{"formula": "intermetallic ZrPtGa5", "sg": "P4/mmm, #123", "xc": "DFT-PBEsol", "conventional cell volume (Z = 1) [Å³]": 119.6}